DFT results

K2NbRuO6 [Fm-3m]
functional: DFT-LDA
remark: doubtful: it includes the strain energy of another functional's geometry
formation energy: -2.26 eV per atom

HfN<sub>4</sub>TiZn<sub>2</sub> [Pc, #7]
functional: GGA-PBEsol
formation energy: -0.98 eV per atom

Rb2Sc2PaTe6 [C2/m]
functional: r2SCAN+rVV10
formation energy: -1.36 eV per atom

CaS<sub>4</sub>Sb<sub>2</sub> [C2/m, #12]
functional: r2SCAN+rVV10
formation energy: -0.90 eV per atom

C<sub>14</sub>H<sub>13</sub>BrHgI<sub>2</sub>N<sub>4</sub> [P-1, #2]
functional: r2SCAN+rVV10
formation energy: -0.03 eV per atom

LaNiAuSi2 [I-4m2]
functional: r²SCAN
formation energy: -0.70 eV per atom

PtCu2Au5 [Pbam]
functional: r²SCAN
formation energy: -0.04 eV per atom

ClGdTe [P4/nmm, #129]
functional: r2SCAN+rVV10
formation energy: -2.11 eV per atom

CoTe2 [P-3m1]
functional: r2SCAN+rVV10
formation energy: -0.17 eV per atom
measured: CoTe2 (Pnnm): formation enthalpy -19.5 kcal/mol, or -0.282 eV/atom (measured at 603-723 K, corrected to 298 K with estimated heat capacity change, emf cell)

Ca<sub>13</sub>La<sub>3</sub>O<sub>14</sub> [P4mm, #99]
functional: r²SCAN
formation energy: -2.96 eV per atom

alpha-TeO2 [P41212]
functional: r²SCAN
formation energy: -1.06 eV per atom
measured: formation enthalpy -323.6 kJ/mol, or -1.118 eV/atom (298 K)

ordered Hf<sub>0.8</sub>Ti<sub>0.2</sub>N [R-3m, #166]
functional: r²SCAN
formation energy: -1.88 eV per atom

Tb3Ni19B10 [C2/m]
functional: r²SCAN
formation energy: -0.44 eV per atom

AsAuBa<sub>2</sub> [Fm-3m, #225]
functional: SCAN+rVV10
formation energy: -1.15 eV per atom

FeO<sub>4</sub>Zr [Pc, #7]
functional: r2SCAN+U
formation energy: -2.51 eV per atom

B2 ScAl [Pm-3m]
functional: rev-vdW-DF2
formation energy: -0.47 eV per atom